DFT results

According to r2SCAN, V3AlH3 in Pm-3n, no. 223 has a reflectivity at 450 nm of 60 %, a reflectivity at 550 nm of 63 %, a reflectivity at 633 nm of 60 % and a reflectivity at 650 nm of 59 %.
At the PET-MAD-S 1.6 (machine-learned potential) level, RbBa2O6At in R-3, no. 148 shows a wavenumber of the lowest-lying optical phonon at the Brillouin zone centre (negative if imaginary) of 62.14 cm-1.
According to HSE06, full-Heusler MnCo2Al (+1.6% biaxial strain in the (001) plane) (remark: doubtful) has a wavenumber of the lowest-lying optical phonon at the Brillouin zone centre (negative if imaginary) of 171.8 cm-1.
At the r2SCAN level, LaFeCoGe2 in I-4m2, no. 119 shows a La-5d N(E_F) per eV per La atom of 0.39, a La-4f N(E_F) per eV per La atom of 0.051, a Fe-3d N(E_F) per eV per Fe atom of 1.02, a Co-3d N(E_F) per eV per Co atom of 0.65, a Ge-4s N(E_F) per eV per Ge atom of 0.022 and a Ge-4p N(E_F) per eV per Ge atom of 0.13.
According to HSE06, F on O's site next to S on O's site in monoclinic HfO2 in P21/c (remark: F_O–S_O(+7) is lower with its parts further apart; F_O–S_O(+7) may not be converged; a level of F_O–S_O may be missing) has a total spin moment for q = +7 of 0 Bohr magnetons.
According to r2SCAN+rVV10, Ni2GeO6 in C2/m, no. 12 has a wavenumber of the lowest-lying optical phonon at the Brillouin zone centre (negative if imaginary) of 150.2 cm-1.
At the r2SCAN shifted to the HSE06 gap with spin–orbit coupling level, KLuPo2 in R-3m, no. 166 shows a real part of the refractive index at 589 nm with the electric field perpendicular to c of 4.21 and a refractive index n_c at 589 nm of 3.31.
At the r2SCAN+U+rVV10 level, ordered VBr2.5Cl0.5 in P1, no. 1 shows a volume per atom of 28 Å^3/atom.
According to r2SCAN, TiNiIr in P63/mmc, no. 194 has a CIELAB lightness L* of 79, a CIELAB a* of -2, a CIE 1976 b* coordinate of -4 and a chroma (C*_ab) of 5.
According to r2SCAN+U, BaNi2F8 in C2, no. 5 has a volume per atom of 14 Å^3/atom.
At the r2SCAN+rVV10 level, AgCu2PS4 in Pmn21 shows a r2SCAN phonon thermal conductivity in the a direction at 300 K from Boltzmann transport theory of 1.31 W m-1 K-1, a lattice thermal conductivity along the b axis at 300 K (BTE, r2SCAN) of 1.30 W m-1 K-1, a c-axis lattice thermal conductivity at 300 K from the Boltzmann transport equation with r2SCAN of 1.27 W m-1 K-1, a phonon mean free path at 50% cumulative lattice thermal conductivity at 300 K (BTE, r2SCAN) of 56.2 nm, a lattice contribution to the thermal conductivity at 300 K (directional average, single isotope per element, r2SCAN + BTE) of 1.30 W m-1 K-1 and a four-phonon scattering rate of heat-carrying phonons normalized to their total rate at 300 K (Boltzmann equation, r2SCAN functional) of 22.5 %.
At the r2SCAN level, BaPt6Sb4 in I-42m, no. 121 shows an average imaginary part of the interband relative permittivity (800–2500 nm) of 33.
According to r2SCAN, Sc2Co2Sn in C2/c has a resistivity × MFP, worst axis of 43.9 ×10⁻¹⁶ Ω m².
At the r2SCAN level, LaAg6Al2 in P4/mmm shows a shear modulus of 26.1 GPa, a tensile modulus of 71.2 GPa, a Poisson's ratio ν of 0.36, a ρ_calc of 7.87 g/cm³, a B of 85.7 GPa and an A_U of 3.4.
At the r2SCAN level, ZrF4 in P42/m, no. 84 (at 300 K) shows a frequency at 50% cumulative lattice thermal conductivity for 100 nm grains of 78 cm-1 and a frequency at 90% cumulative lattice thermal conductivity for 100 nm grains of 179 cm-1.
According to r2SCAN, Mg4IrPd3 in P4/mmm has a free-carrier plasma frequency of 5.66 eV, a Fermi velocity v_F (rms) of 8.59 ×10⁵ m/s, a figure of merit ρ_0λ of 14.7 ×10⁻¹⁶ Ω m², a lowest Drude plasma frequency of 5.13 eV, a maximum plasma frequency of 5.91 eV and a ρ × λ (best axis) of 13.4 ×10⁻¹⁶ Ω m².
According to r2SCAN+U, NiAl2GeO6 in R3, no. 146 has an rms displacement of O along c at 298 K of 0.063 angstrom and a u_rms,⊥c(O, 298 K) of 0.059 angstrom.
At the r2SCAN level, RhPt4 in R-3m, no. 166 shows a T_CW of 637 K.
According to r2SCAN, FeCo2Pt2Pd3 in I4mm, no. 107 (1 + 1 superlattice) has a density of states within about 0.4 eV of the Fermi energy of 0.729 states/eV per atom, a spin polarization near the Fermi level of -47.24 % and a largest on-site spin moment of 3.245 Bohr magnetons.
At the PET-OMAD-S (machine-learned potential) level, CuCdHgGaSe4 in I-4 shows a second-order elastic constant C44 of 27.98 GPa, a Poisson's ratio from the Hill-averaged bulk and shear moduli of 0.345, a longitudinal acoustic velocity (polycrystalline average) of 3.633 km s⁻¹, a transverse acoustic velocity v_T in polycrystalline form of 1.767 km s⁻¹ and a Debye temperature Θ_D from the average sound velocity of 202.8 K.
According to r2SCAN+rVV10, K3NaTl4Br8 in R-3m has an average Bader volume per K atom of 21.2 Å³, an average Bader volume per Na atom of 10.8 Å³, an average Bader volume per Tl atom of 33.2 Å³ and an average Bader volume per Br atom of 42.9 Å³.
According to LDA, SrPt2Zn3 in P6/mmm, no. 191 (+2.25% shear strain between [11-20] and [1-100]) has a density of states within about 0.2 eV of the Fermi energy of 0.352 states/eV per atom.
According to r2SCAN, TaCo6Be in Fm-3m, no. 225 has a calculated band-gap energy of 0.0 eV.
According to r2SCAN, La4GaSn3 in Pmm2, no. 25 has a d ln μ/d ln V of the magnetic moment μ of -0.62 and a B of 57.8 GPa.
According to HSE06, CuZnMo2O8 in P1, no. 1 has a calculated smallest direct band-gap energy E_g,dir of 3.67 eV.
According to r2SCAN, LaRhPdSnSb in P4/nmm, no. 129 has an abs. cross section per particle volume (small sphere in water, 400–700 nm) of 21 μm²/μm³ and an abs. cross section per particle volume (small sphere in water, 700–1350 nm) of 8.7 μm²/μm³.
According to r2SCAN, the (10-2) surface of La2Fe3O7 in P21 has an E_surf of 0.8 J/m².
According to r2SCAN, Tb2Pd2In in P4/mbm, no. 127 has a bulk modulus B of 93 GPa.
According to r2SCAN, Sr2Ca3Au2 in C2/m has a Ca–Au nearest-neighbor distance of 3.03 angstrom and a Sr–Au nearest-neighbor distance of 3.24 angstrom.
According to TM, YGa3 in I4/mmm (remark: doubtful: it includes the strain energy of another functional's geometry) has an E_form of -0.6 eV atom⁻¹.
At the r2SCAN level, La6C2NSe3 in C2/m (remark: metallic, and in good metals electrons carry most of the heat) shows a bulk/shear modulus ratio of 1.89, a longitudinal sound velocity of 4.87 km s⁻¹, a speed of sound (transverse waves) of 2.71 km s⁻¹, a v_m of 3.02 km s⁻¹, a Debye temperature of 311 K and a κ_ph,min of 0.68 W m-1 K-1.
According to r2SCAN, η-carbide-type Ti4Cu2O has a Ti-3d N(E_F) per eV per Ti atom of 0.82, a Cu-3d N(E_F) per eV per Cu atom of 0.13 and an O-2p N(E_F) per eV per O atom of 0.031.